Simulation summary

Calculations on Na₃Ca₂YbBiSb₂ (space group Amm2) with r²SCAN+rVV10 yield an electron DOS effective mass of 0.42 m₀, an effective density of states in the conduction band at 300 K of 6.8e+18 cm⁻³, a CB1–CB2 separation of 0.17 eV, a valence band DOS mass of 30 m₀, a N_v at 300 K of 4e+21 cm⁻³ and an energy separation between the two highest valence bands of 0.00 eV.
Calculations on cadmium cyanamide (CdCN₂) (space group R3̄m) (strained +2.4% in shear between [112̄0] and [0001]) with DFT-LDA yield an elastic strain energy of 0.096 meV atom⁻¹ and a shear stress component of 0.095 GPa.